{"formula": "K2ThTe3O12", "sg": "Pnma", "xc": "r2SCAN shifted to the HSE06 gap", "refractive index n along [100] at λ = 589 nm": 1.92, "refractive index nb at 589 nm": 1.87, "refractive index at 589 nm for light polarized along c": 1.89}
{"formula": "RbKHfO3", "sg": "C2/c", "xc": "r2SCAN shifted to the HSE06 gap", "refractive index n along [100] at λ = 589 nm": 1.70, "index of refraction at 589 nm for light polarized perpendicular to the ab-plane": 1.75, "refractive index nb at 589 nm": 1.76}
{"formula": "LiFeN", "sg": "Pnma", "xc": "r2SCAN shifted to the HSE06 gap", "refractive index n along [100] at λ = 589 nm": 2.86, "refractive index nb at 589 nm": 4.04, "refractive index at 589 nm for light polarized along c": 3.08}
{"formula": "CsLuW2O8", "sg": "No. 13", "xc": "r2SCAN shifted to the HSE06 gap", "refractive index for 589 nm light polarised at an angle of 41° to the a-axis": 2.00, "refractive index nb at 589 nm": 2.04, "n(589 nm) at 36° from c": 2.06}
{"formula": "Tl2CdI2Cl2", "sg": "No. 139", "xc": "r2SCAN shifted to the HSE06 gap with spin–orbit coupling", "refractive index for 589 nm light polarised normal to the c axis": 2.32, "refractive index at 589 nm for light polarized along c": 2.40}
{"formula": "Li2NbI6", "sg": "No. 148", "xc": "r2SCAN+rVV10 shifted to the HSE06 gap", "refractive index for 589 nm light polarised normal to the c axis": 2.74, "refractive index at 589 nm for light polarized along c": 2.85}
{"formula": "C4H9NaO7", "sg": "No. 2", "xc": "r2SCAN+rVV10 shifted to the HSE06 gap", "n(589 nm) at 8° from the b axis": 1.44, "refractive index for 589 nm light polarised at an angle of 12° to the a-axis": 1.56, "n(589 nm) at 19° from c": 1.79}
{"formula": "Rb2YBiTe4", "sg": "No. 10", "xc": "r2SCAN+rVV10 shifted to the HSE06 gap", "refractive index (589 nm, nearly ⊥ ab plane)": 2.97, "refractive index for 589 nm light polarised at an angle of 5° to the a-axis": 3.58, "refractive index nb at 589 nm": 3.65}
{"formula": "AcFeTeO6", "sg": "No. 163", "xc": "r2SCAN+U shifted to the HSE06 gap", "refractive index for 589 nm light polarised normal to the c axis": 1.97, "refractive index at 589 nm for light polarized along c": 1.92}
{"formula": "C18H20O", "sg": "No. 2", "xc": "r2SCAN+rVV10 shifted to the HSE06 gap", "refractive index for 589 nm light polarised at an angle of 21° to the a-axis": 1.73, "n(589 nm) at 33° from c": 1.85, "n(589 nm) at 27° from the b axis": 1.89}
{"formula": "LiFeP2O7", "sg": "P21", "xc": "r2SCAN+U shifted to the HSE06 gap", "n(589 nm) at 34° from c": 1.69, "refractive index nb at 589 nm": 1.73, "refractive index for 589 nm light polarised at an angle of 15° to the a-axis": 1.74}
{"formula": "NiO2", "sg": "R-3m", "xc": "r2SCAN+U+rVV10 shifted to the HSE06 gap", "refractive index for 589 nm light polarised normal to the c axis": 3.41, "refractive index at 589 nm for light polarized along c": 2.55}
{"formula": "CsAg2BiS3", "sg": "No. 14", "xc": "r2SCAN+rVV10 shifted to the HSE06 gap", "index of refraction for 589 nm light polarized perpendicular to the bc-plane": 3.04, "refractive index at 589 nm for light polarized along c": 3.26, "refractive index nb at 589 nm": 3.29}
{"formula": "double perovskite NaLa2TaO6", "xc": "r2SCAN shifted to the HSE06 gap", "n(589 nm) at 15° from c": 2.00, "refractive index nb at 589 nm": 2.04, "refractive index for 589 nm light polarised at an angle of 20° to the a-axis": 2.05}
{"formula": "orthorhombic AgAlO2", "xc": "r2SCAN shifted to the HSE06 gap", "refractive index n along [100] at λ = 589 nm": 1.94, "refractive index nb at 589 nm": 1.93, "refractive index at 589 nm for light polarized along c": 1.95}
{"formula": "C2H3N3O5SZn2", "sg": "No. 62", "xc": "r2SCAN+rVV10 shifted to the HSE06 gap", "refractive index n along [100] at λ = 589 nm": 1.61, "refractive index nb at 589 nm": 1.72, "refractive index at 589 nm for light polarized along c": 1.73}
{"formula": "Ga6Cr4Se15", "sg": "No. 8", "xc": "r2SCAN shifted to the HSE06 gap", "index of refraction at 589 nm for light polarized perpendicular to the ab-plane": 3.08, "refractive index n along [100] at λ = 589 nm": 3.34, "refractive index nb at 589 nm": 3.44}
{"formula": "C6H2O2N2Cl2", "sg": "No. 2", "xc": "r2SCAN+rVV10 shifted to the HSE06 gap", "refractive index for 589 nm light polarised at an angle of 32° to the a-axis": 1.52, "n(589 nm) at 51° from c": 2.12, "n(589 nm) at 39° from c": 2.77}
{"formula": "CsRbTl2Cl8", "sg": "I-4", "xc": "r2SCAN+rVV10 shifted to the HSE06 gap", "refractive index for 589 nm light polarised normal to the c axis": 1.79, "refractive index at 589 nm for light polarized along c": 1.78}
{"formula": "C11H9N3O2S", "sg": "No. 4", "xc": "r2SCAN+rVV10 shifted to the HSE06 gap", "n(589 nm) at 33° from c": 1.35, "refractive index nb at 589 nm": 1.79, "refractive index for 589 nm light polarised at an angle of 30° to the a-axis": 2.37}
{"formula": "Ag2H2F5", "sg": "No. 12", "xc": "r2SCAN shifted to the HSE06 gap", "n(589 nm) at 39° from c": 0.05, "refractive index for 589 nm light polarised at an angle of 47° to the a-axis": 1.10, "refractive index nb at 589 nm": 1.20}
{"formula": "CaTe", "sg": "No. 194", "xc": "r2SCAN+rVV10 shifted to the HSE06 gap", "refractive index for 589 nm light polarised normal to the c axis": 2.57, "refractive index at 589 nm for light polarized along c": 2.59}
{"formula": "ErAcNpO6", "sg": "No. 163", "xc": "r2SCAN shifted to the HSE06 gap", "refractive index for 589 nm light polarised normal to the c axis": 2.05, "refractive index at 589 nm for light polarized along c": 1.93}